First-principles data

Nb12PtIn3 (Pmmm) | DFT (r2SCAN) | states at the Fermi level: 1.14 per eV per atom
Sr2CoRhIn4 (Amm2) | DFT (r2SCAN) | states at the Fermi level: 0.50 per eV per atom